Simulation summary

| formula | space group | functional | result |
|---|---|---|---|
| SnNbS2Se2 | P-3m1 | vdW-DF2 | min. optical phonon freq. at Γ (imag. as negative) 27.78 cm⁻¹ |
| Al5Rh2Sr | Immm | r2SCAN | mean atoms-in-molecules (AIM) basin volume for Sr 19.1 Å^3; mean atoms-in-molecules (AIM) basin volume for Rh 36.2 Å^3; mean atoms-in-molecules (AIM) basin volume for Al 11.5 Å^3 |